DFT results

Formula  Space group  Method  Bulk modulus [GPa]
CdMoO2(PO4)  P21/c  r2SCAN+U  116